Calculated properties

Ba2 O16 Zr7 in R-3, Al-for-Zr substitution, frac. coords [0.0, 0.37, 0.88], Wyckoff symbol 18f; r2SCAN with HSE06 band edges (remark: further charges may be stable); emission width at 300 K (electron capture at charge 0): 0.84 eV
O12 Sc6 W1 in R-3, C-for-O substitution, frac. coords [0.02, 0.18, 0.88], Wyckoff symbol 18f; r2SCAN with HSE06 band edges (remark: further charges may be stable); emission width at 300 K (hole capture at charge 0): 0.71 eV
Ga1 In1 O4 Zn1 in R3m, Mn-for-Zn substitution; DD-RSH-CAM; emission width at 300 K (hole capture at charge 0): 0.77 eV
pyrochlore Sc2Si2O7 in Fd-3m, O vacancy, site 48f at 0.43 0.12 0.12; r2SCAN with HSE06 band edges (remark: further charges may be stable); emission width at 300 K (hole capture at charge +1): 0.85 eV
double perovskite Sr2InNbO6 in P21/c, Dy-for-Sr substitution; r2SCAN with HSE06 band edges (remark: further charges may be stable); emission width at 300 K (hole capture at charge 0): 0.66 eV
Mg1 P1 S2 Se1 in C2/m, missing S atom; r2SCAN+rVV10 with HSE06 band edges; emission width at 300 K (hole capture at charge -1): 0.54 eV
As2 Ge1 K2 in Ibam, As antisite on the Ge site; r2SCAN+rVV10 with HSE06 band edges; emission width at 300 K (electron capture at charge +1): 0.31 eV
Sr2ZnO3 in Pnma, O vacancy, site 4c at 0.17 0.25 0.77; r2SCAN with HSE06 band edges (remark: further charges may be stable); emission width at 300 K (hole capture at charge +1): 0.62 eV
K3 Nb1 Se4 in Pnma, F-for-Se substitution, 8d site (0.17, 0.57, 0.95); r2SCAN+rVV10 with HSE06 band edges (remark: further charges may be stable); emission width at 300 K (hole capture at charge 0): 0.39 eV
MoO3-II, Ta-for-Mo substitution; r2SCAN+rVV10 with HSE06 band edges (remark: further charges may be stable); emission width at 300 K (electron capture at charge 0): 0.67 eV
Cd1 Mg2 O3 in P-3m1, missing Mg atom; r2SCAN with HSE06 band edges; emission width at 300 K (electron capture at charge -1): 0.67 eV
4H-SiC, K-for-C substitution, 2b site (1/3, 2/3, 0.44); r2SCAN with HSE06 band edges (remark: further charges may be stable); emission width at 300 K (hole capture at charge +1): 0.32 eV
SrCa2P2 in P-3m1, Sr vacancy; r2SCAN+rVV10 with HSE06 band edges (remark: further charges may be stable); emission width at 300 K (electron capture at charge -1): 0.34 eV
ScSiSe3 in R-3, interstitial H; r2SCAN+rVV10 with HSE06 band edges; emission width at 300 K (electron capture at charge 0): 0.37 eV
arsenopyrite (FeAsS), missing Fe atom; r2SCAN with HSE06 band edges (remark: further charges may be stable); emission width at 300 K (hole capture at charge 0): 0.21 eV
Sr2ScGaO5 in Ima2, O vacancy, site 8c at 0.01 0.75 0.25; r2SCAN with HSE06 band edges (remark: further charges may be stable); emission width at 300 K (hole capture at charge +1): 0.63 eV